First-principles data

Q: What does DFT-r2SCAN give for Sc₄NaF₁₂ (I4/mmm)?
A: The cell volume (34 atoms) is 509.0 Å³.